At the r2SCAN+rVV10 level, I-42d CuInSe2(110) on F-43m CuI(110) shows an interfacial work of separation of 0.73 J/m2, a smallest atom-to-atom distance between the two slabs of 2.34 Å and an interface dipole potential step of 0.19 eV.
At the r2SCAN+U level, CaIrO3-type diiron trioxide shows a magnetisation μ_0M of 0.00 T and a lowest energy among non-FM spin configurations, referenced to FM of -174 meV per magnetic atom. Experimentally, Fe2O3 (maghemite (gamma)) has a saturation magnetisation of 0.478 T.
According to r2SCAN+D3(BJ)-ATM, monoclinic Rb5CsOTe2 (Cm, no. 8) has a static dielectric constant of 8.8.
According to r2SCAN, SrPd8P2 (C2/m) has an average Bader charge of Sr of 1.43 e, an average Bader charge of Pd of -0.18 e and an average Bader charge of P of -0.01 e.
According to r2SCAN, monoclinic LaAsP4 (P2_1/m, no. 11) has an elastic modulus c44 of 31.3 GPa, an elastic modulus c55 of 26.6 GPa, an elastic modulus c66 of 34.6 GPa, an elastic modulus c15 of -20.6 GPa, an elastic modulus c25 of -2.9 GPa and an elastic modulus c35 of -11.0 GPa.
According to r2SCAN+U+rVV10, monoclinic GaInMnBr4 (P2_1/m, no. 11) has an E_hull of 115 meV atom⁻¹ and a calculated density of 4.19 g/cm³.
At the r2SCAN+U level, triclinic Co3Zn2O8 (P-1, no. 2) shows a constant-volume specific heat (Cv, 298 K) of 0.529 kJ/(kg K).
According to HSE06, monoclinic Al2Ga2NP3(010) surface (Cm, no. 8) (thickness t = 9.1 Å) has an E_vac − E_CBM of 4.09 eV.
According to HSE06+D3, orthorhombic CFN (Imm2, no. 44) (external pressure of 1 GPa) has a theoretical min. direct gap of 7.757 eV and a harmonic mean of the directional hole effective masses of 3.342 m0.
According to SevenNet-l3i5 (machine-learned potential), VSnO2 (R-3m) has a lowest zone-centre optic mode frequency (negative when imaginary) of 59.03 cm^-1.
According to r2SCAN and r2SCAN+rVV10, SnPO3F (P21/c) has a static dielectric constant of 8.4.
According to r2SCAN+rVV10, 1T-cobalt ditelluride has a DOS(E_F) (with SOC) of 0.45 per eV per atom.
According to r2SCAN shifted to the HSE06 gap, triclinic Al6Ca10Si13N30 (P1, no. 1) has a long-wavelength refractive index of 2.06, an ε_∞ of 4.22, a refractive index n (λ = 589 nm) of 2.10, a long-wavelength refractive-index anisotropy of 0.028, a refractive-index anisotropy at 589 nm of 0.034 and a V-number of 34.
According to PBEsol, KHF2 (P63/mmc) (on the lattice of TlHF2) has an effective mass of electrons of 0.65 m0.
At the r2SCAN level, trigonal Ga7Ag4Cu (P-3m1, no. 164) shows a ratio of absorption cross-section to particle volume for a small sphere suspended in water at wavelengths of 400 to 700 nm of 6.6 μm²/μm³ and a ratio of absorption cross-section to particle volume for a small sphere suspended in water at wavelengths of 700 to 1350 nm of 1.9 μm²/μm³.
At the r2SCAN+rVV10 level, C16H12CdN6S4 (P21/c) shows a nearest-neighbour bond length d(N–H) of 1.03 Å, a nearest-neighbour bond length d(C–H) of 1.08 Å, a nearest-neighbour bond length d(C–N) of 1.17 Å, a closest C–C contact distance of 1.35 Å, a nearest-neighbour bond length d(C–S) of 1.63 Å and a nearest-neighbour bond length d(Cd–N) of 2.30 Å.
According to r2SCAN, Mg2Ge (Pnma) has a ⟨ε_2^inter⟩ (800–2500 nm) of 6.4.
According to r2SCAN, cubic SnTaHf6 (Pm-3, no. 200) has an electric field gradient V_zz at Hf of -27.9 ×10²¹ V/m², a Hf quadrupolar asymmetry parameter η_Q of 0.61, a magnitude of C_Q(Hf) of 2273 MHz, a position of the highest-frequency peak in the hafnium NQR spectrum of 468 MHz, an electric field gradient V_zz at Ta of 0.00 ×10²¹ V/m² and an electric field gradient V_zz at Sn of 0.00 ×10²¹ V/m².
At the r2SCAN level, MoVN2 (P-6) shows an average DOS within approximately ±0.4 eV of the Fermi level of 0.463 states/eV per atom.
At the r2SCAN level, Mg6NiCu5 (Immm) shows a (ρλ)_max (worst transport axis) of 9.84 ×10⁻¹⁶ Ω m².
According to r2SCAN, C14 SrMg2 (P63/mmc) has a ħω_p of 3.6 eV, a Fermi-surface rms of the electron group velocity of 0.50 ×10⁶ m/s, a logarithmic moment ω_ln of the Eliashberg function of 15 meV, an Allen–Dynes root-mean-square phonon frequency ω_2 of 18 meV, an EPC constant λ × second moment of the phonon energy ⟨ω²⟩ of 74 meV² and a phonon energy ħω where cumulative λ(ω) reaches λ/2 of 18 meV.
At the r2SCAN shifted to the HSE06 gap level, PdGaF5 (Immm) shows a direct-transition absorption onset at α = 1 × 10⁴ cm⁻¹ of 3.72 eV, a theoretical energy difference ΔE (absorption onset minus band gap) of 0.33 eV, a direct-transition absorption onset at α = 10 × 10⁴ cm⁻¹ of 4.37 eV, an α_direct at λ = 589 nm of 0.00 per μm and a theoretical maximum power conversion efficiency of a 0.5 μm thick solar cell from direct absorption of 0.6 %.
According to r2SCAN shifted to the HSE06 gap + SOC, rhombohedral LaTlI (R-3m, no. 166) has a RI at 589 nm (polarization ⊥ c) of 3.63 and a refractive index at 589 nm for light polarized along c of 3.36.
According to r2SCAN+rVV10, rhombohedral In2CaP2 (R-3m, no. 166) (temp. 300 K) has a phonon frequency below which 50% of the heat is carried for a grain size of 100 nm of 65 cm^-1 and a phonon frequency below which 90% of the heat is carried for a grain size of 100 nm of 185 cm^-1.
According to r2SCAN with hybrid band edges, the a-B0.8Dy0.2O1.5/4H-SiC heterojunction (remark: a learned potential made the glass; this method failed a lab check: barrier for electrons; 4f levels left out) has a CBO (B0.8Dy0.2O1.5 relative to 4H-SiC) of 2.288 eV.
At the r2SCAN level, monoclinic ULi2Br6(110) surface (C2/m, no. 12) (thickness t = 11.3 Å) shows a magnetic moment per atom of 0.22 μB per atom.
At the r2SCAN level, tetragonal Al3ZnCu12 (P4/mmm, no. 123) shows a real dielectric function ε_1(633 nm) of -12 and an optical dielectric constant (imaginary part, 633 nm) of 2.4.
According to r2SCAN, cubic AlIrTiMg (F-43m, no. 216) (temp. 600 K) has a phonon frequency below which 50% of the heat is carried for a grain size of 100 nm of 84 cm^-1 and a phonon frequency below which 90% of the heat is carried for a grain size of 100 nm of 258 cm^-1.
At the r2SCAN level, rhombohedral Mo3Ti3Sc (R-3, no. 148) shows a ΔH_f of 0.00 eV/atom.
According to r2SCAN, hexagonal In3Ni2Zr3 (P-62m, no. 189) has a reflectance at a wavelength of 450 nm of 50 %, a reflectance at a wavelength of 550 nm of 56 %, a reflectance at a wavelength of 633 nm of 53 % and a reflectance at a wavelength of 650 nm of 53 %.
According to N12-SX, orthorhombic SnHgCu2S2Se2 (Fmm2, no. 42) has a theoretical maximum bandgap in the neighbourhood of the Fermi energy of 0.585 eV and a theoretical ε(lowest unoccupied) − ε(highest occupied) of 0.585 eV.
At the r2SCAN's bands fitted to HSE06's (with spin-orbit coupling) level, triclinic SiTeS (P-1, no. 2) (temperature: 600, bands: hse06, carriers: holes, doping: 19) shows a bandgap of the input band structure (HSE06 with SOC) of 2.22 eV.